Computed values

According to r2SCAN+rVV10, Mg4NaCs3Te4Cl4 [P-43m] has a total spin moment of 0.00 μB per formula unit. According to r2SCAN+rVV10, KLuCdTe3 [Cmcm] has a magnetic moment per formula unit of 0.00 μB.